| Crystal | Space group | Theory | Interband ε2 (3 eV) | Interband ε2 (5 eV) |
|---|---|---|---|---|
| Sc2MgAu4Zn | R-3m | DFT (r2SCAN) | 8.9 | 8.2 |